Computed values

zirconium(IV) molybdate (P-3m1, #164) by r²SCAN+rVV10 → volume of the unit cell 167.9 Å³, number of atoms in the cell 11, volume per atom 15.26 Å³